In2Se2S [I41md], Se vacancy, in the growth that favours it most by r2SCAN+rVV10 with HSE06 band edges → formation energy (E_F = E_g/2) 1.27 eV
Ag2HfF6 [P-62m, #189], H in an interstitial position, in the growth limit that most favours this defect by r2SCAN with HSE06 band edges → formation energy (E_F = E_g/2) 1.61 eV
Ba2CaTe3 [P-3m1, #164], Li dopant on a Ca site, in the growth limit that most favours this defect by r2SCAN+rVV10 with HSE06 band edges (remark: further charges may be stable) → formation energy (E_F = E_g/2) 0.39 eV
ZrSnS3 [Pnma], Sb on Sn's site, in the growth that favours it most by r2SCAN+rVV10 with HSE06 band edges (remark: further charges may be stable) → formation energy (E_F = E_g/2) 0.00 eV
chalcopyrite AgAlTe2, Te self-interstitial, in the growth limit that most favours this defect by r2SCAN+rVV10 with HSE06 band edges (remark: further charges may be stable) → formation energy (E_F = E_g/2) 2.03 eV
Ag3AsSe4 [Pmn21, #31], Ag self-interstitial, in the growth limit that most favours this defect by r2SCAN+rVV10 with HSE06 band edges (remark: further charges may be stable) → formation energy (E_F = E_g/2) 0.28 eV
In6WO12 [R-3, #148], H in an interstitial position, in the growth limit that most favours this defect by r2SCAN with HSE06 band edges (remark: further charges may be stable) → formation energy (E_F = E_g/2) -0.41 eV
ordered Ba0.5Sr0.5O [R-3m, #166], Tm dopant on a Sr site, in the growth limit that most favours this defect by r2SCAN with HSE06 band edges (remark: further charges may be stable) → formation energy (E_F = E_g/2) -1.34 eV